r2SCAN run on ScRuIr5SnB in Imm2, no. 44 finished: cell volume V = 259.0 Å³, number of formula units Z = 2
PBE run on Cs2Pt3Se4 in Fmmm, no. 69 finished: cell volume V (36 atoms) = 1133 Å³
r2SCAN run on damiaoite (PtIn2) finished: cell volume V = 262.5 Å³, number of formula units Z = 4
r2SCAN run on K3Na(SeS)(CO3) in P31m, no. 157 finished: cell volume V (Z = 3) = 658.8 Å³, volume per atom = 21.96 Å³
r2SCAN+rVV10 run on zincblende SiGe in F-43m, no. 216 finished: cell volume V = 169.2 Å³, number of formula units Z = 4
PBEsol run on Sn3PtO8 in Immm, no. 71 finished: cell volume V (24 atoms) = 284.6 Å³
r2SCANh run on Zn3Si2P6H4 in I-42d, no. 122 finished: cell volume V = 975.0 Å³, number of atoms in the cell = 60
r2SCAN-L run on Ba3TiSn2O9 in P-3m1, no. 164 finished: cell volume V (15 atoms) = 206.0 Å³
TPSS run on BaYNO in P4/mmm, no. 123 finished: cell volume V (Z = 1) = 72.53 Å³
r2SCAN run on BaZnOSe in Cmcm, no. 63 finished: cell volume V (16 atoms) = 334.7 Å³
Stillinger-Weber (force field) run on Zn5S2Te3 in Imm2 finished: cell volume V = 497.0 Å³, number of atoms in the cell = 20, volume per atom = 24.85 Å³
LDA run on Cu3VSe2S2 in Cmm2, no. 35 finished: cell volume V (16 atoms) = 305.6 Å³